DFT results

Task: estimate the r2SCAN result for CuPdTiZr (P4mm).
Answer: conventional cell volume (Z = 1) 65.64 Å³ and volume per atom 16.41 Å³

Task: estimate the r2SCAN+U result for TiCr2Cu5O8 (C2/m).
Answer: unit cell volume (32 atoms) 363.2 Å³ and volume per atom 11.35 Å³

Task: estimate the r2SCAN result for Ga4NiTm (Cmcm).
Answer: volume of the unit cell (Z = 4) 394.1 Å³

Q: What does r2SCAN give for Co2Nb2GeSi (Pmc21)?
A: The unit-cell volume is 162.6 Å³ and the number of formula units Z is 2.

Task: estimate the r2SCAN result for PdNd2Ge3 (Pmm2).
Answer: volume of the unit cell 132.9 Å³, number of formula units Z 1 and volume per atom 22.15 Å³

Task: estimate the PBEsol result for Al4Nb2Y (I4/mmm).
Answer: conventional cell volume 254.6 Å³ and number of atoms in the cell 14

Task: estimate the rVV10 result for SnTiCu2O6 (Pmm2) (remark: not the ground state).
Answer: unit-cell volume (Z = 1) 124.0 Å³

Q: What does vdW-DF-C09 give for In2Al2Ba3 (Immm)?
A: The unit cell volume (14 atoms) is 494.5 Å³.

Q: What does r2SCAN+rVV10 give for Ni2Cu3Bi3 (P3)?
A: The cell volume V (Z = 9) is 1442 Å³.

Q: What does LDA give for Hg3CdZn2Te6 (Cm)?
A: The unit cell volume is 758.6 Å³ and the number of formula units Z is 2.

Q: What does r2SCAN give for half-Heusler BiRhHf?
A: The cell volume (12 atoms) is 258.7 Å³.

Task: estimate the PET-OMAD-S (machine-learned potential) result for LiHfRhSi (F-43m).
Answer: volume of the unit cell 228.1 Å³ and number of formula units Z 4

Q: What does PBEsol give for In3WMo2O12 (C2/m)?
A: The cell volume V (36 atoms) is 433.4 Å³ and the volume per atom is 12.04 Å³.

Task: estimate the LDA result for TiO2 (I41/amd).
Answer: conventional cell volume 283.1 Å³ and number of atoms in the cell 12

Q: What does SevenNet-0 (machine-learned potential) give for NiAs-type VS?
A: The cell volume is 53.17 Å³ and the number of atoms in the cell is 4.

Task: estimate the r2SCAN result for BiSn3Nb12 (Pmmm).
Answer: volume of the conventional unit cell 300.8 Å³ and number of atoms in the cell 16

Q: What does r2SCAN give for PrRhAl (Pnma)?
A: The volume of the unit cell is 247.7 Å³, the number of atoms in the cell is 12 and the volume per atom is 20.64 Å³.

Q: What does MACE-MPA-0+D3(BJ) (machine-learned potential) give for InTl3Ba4As4 (Cm)?
A: The volume of the conventional unit cell (24 atoms) is 790.9 Å³.

Q: What does r2SCAN give for hexagonal close-packed Li?
A: The cell volume (2 atoms) is 42.01 Å³ and the volume per atom is 21.00 Å³.

Q: What does PBEsol give for Ru5Co3Al8 (Pmmm)?
A: The unit cell volume is 200.4 Å³ and the number of atoms in the cell is 16.

Q: What does r2SCAN give for Y2CuGa12 (P4/nbm)?
A: The unit cell volume (30 atoms) is 548.7 Å³ and the volume per atom is 18.29 Å³.

Q: What does PET-OMAD-S (machine-learned potential) give for BiCuO2 (P21/m)?
A: The cell volume V (Z = 2) is 127.0 Å³.

Q: What does PET-MAD-S 1.6 (machine-learned potential) give for SnIn2Pd2 (P-3m1)?
A: The volume of the unit cell is 101.4 Å³, the number of atoms in the cell is 5 and the volume per atom is 20.27 Å³.

Q: What does r2SCAN give for SnCdPt (R-3m)?
A: The unit cell volume (hexagonal axes, 18 atoms) is 392.0 Å³.

Q: What does LDA give for ReWS3Se (P3m1)?
A: The volume of the unit cell is 105.9 Å³ and the number of formula units Z is 1.

Q: What does MACE-MPA-0 (machine-learned potential) give for TaGe (P63/mmc)?
A: The volume of the unit cell is 87.25 Å³, the number of atoms in the cell is 4 and the volume per atom is 21.81 Å³.

Q: What does PBE give for NiCoRuSi6 (Imm2)?
A: The unit cell volume is 247.5 Å³, the number of atoms in the cell is 18 and the volume per atom is 13.75 Å³.

Q: What does PBEsol give for AuPtCu7 (Imm2)?
A: The cell volume (Z = 2) is 225.2 Å³.

Q: What does r2SCAN give for K2TeBr4 (I4/mmm)?
A: The unit cell volume (14 atoms) is 505.9 Å³.

Q: What does r2SCAN give for TaSrN2 (R-3m)?
A: The cell volume (hexagonal axes) is 158.0 Å³ and the number of formula units Z is 3.

Q: What does RPBE give for NiIrRuSi6 (Imm2)?
A: The unit cell volume is 270.2 Å³ and the number of formula units Z is 2.

Task: estimate the PBEsol result for hexagonal Mn3Ge.
Answer: unit-cell volume 92.48 Å³ and number of atoms in the cell 8